Simulation summary

At the EAM (force field) level, Al₂CuNi in R3m, No. 160 (remark: doubtful: it relaxed to a cell whose proportions differ from the given one's by over 8%) shows a unit cell volume (hexagonal axes) of 168.7 Å³, a number of atoms in the cell of 12 and a volume per atom of 14.06 Å³.
According to r²SCAN, CuRu₆Ta₅ in Immm, No. 71 has a unit cell volume (Z = 2) of 364.6 Å³.
According to PBEsol, Co₆TaW in P-6m2, No. 187 has a unit cell volume (Z = 1) of 90.29 Å³ and a volume per atom of 11.29 Å³.
At the r²SCAN level, B3 MgO shows a conventional cell volume (Z = 4) of 95.48 Å³.
At the r²SCAN level, O₅SrTeTi in P-1, No. 2 shows a conventional cell volume of 1119 Å³, a number of formula units Z of 10 and a volume per atom of 13.99 Å³.
According to r²SCAN+rVV10, HfMg₄N₄ in Pnnm, No. 58 has a cell volume V (Z = 4) of 468.4 Å³ and a volume per atom of 13.01 Å³.
At the r²SCAN level, BaCoGa₂Mg in P4/mmm, No. 123 shows a conventional cell volume of 107.8 Å³ and a number of atoms in the cell of 5.
According to r²SCAN+SOC, AlCdIn₂Pt₂ in P-4m2, No. 115 has a volume of the conventional unit cell (6 atoms) of 123.5 Å³ and a volume per atom of 20.59 Å³.
According to r²SCAN0, AgCuIn₂S₂Te₂ in C2, No. 5 has a unit cell volume (Z = 2) of 432.4 Å³ and a volume per atom of 27.02 Å³.
According to PBEsol, SiGe7 in Amm2 has a volume of the conventional unit cell of 382.4 Å³ and a number of formula units Z of 2.
According to r²SCAN, GeIr₃Mg₂ in Cmmm, No. 65 has a cell volume of 172.0 Å³ and a number of formula units Z of 2.
At the r²SCAN level, BiLuO₈V₂ in I-4m2, No. 119 shows a unit cell volume (Z = 2) of 326.3 Å³.
At the SevenNet-l3i5 (machine-learned potential) level, GeIn₂O₇Si in Cm, No. 8 shows a unit-cell volume of 284.0 Å³ and a number of formula units Z of 2.
At the HSEsol level, Ta2Ru3Rh3 in Pm shows a volume of the conventional unit cell (8 atoms) of 112.1 Å³.
According to optB88-vdW, MoN₂Ti in P4/mmm, No. 123 has a unit cell volume (Z = 1) of 39.95 Å³.
According to r²SCAN, BeGa2O4 in I-42d has a cell volume of 281.1 Å³ and a number of formula units Z of 4.
At the HSE06 level, Ba₂BrClN₆ in Pm, No. 6 shows a cell volume V of 203.5 Å³ and a number of atoms in the cell of 10.
At the r²SCAN+rVV10 level, beta-GaHO₂ shows a unit cell volume (8 atoms) of 62.40 Å³.
According to HSE03, CdSe in Fm-3m has a volume of the conventional unit cell (Z = 4) of 184.5 Å³.
At the r²SCAN level, MgPd₆Sr in P4/mmm, No. 123 shows a cell volume (8 atoms) of 135.2 Å³.
According to r²SCAN, Cd₅SeTe₄ in I4/mmm, No. 139 has a volume of the unit cell of 544.7 Å³ and a number of formula units Z of 2.
According to HSE06, CsBSe2 in R-3c has a cell volume (hexagonal axes) of 2608 Å³ and a number of formula units Z of 18.
According to rigid-ion Morse (force field), GeO₁₆TiZr₆ in C2, No. 5 has a unit cell volume (48 atoms) of 546.1 Å³.
At the PBEsol level, Al₅Ta in P6₃22, No. 182 shows a unit cell volume (12 atoms) of 191.4 Å³.